At the DFT (r2SCAN) level, Ti3Zn (P63/mmc) shows a lowest optical phonon at the zone centre (negative if imaginary) of 121.0 cm⁻¹.

At the PBEsol+DMFT at 600 K, paramagnetic level, ZnNi$_4$O$_6$ (Cmcm, #63) shows a largest instantaneous local moment along one axis by DMFT of 1.84 μB, a paramagnet's largest lasting local moment along one axis by DMFT of 1.74 μB and a paramagnet's gap by DMFT of 0.0 eV.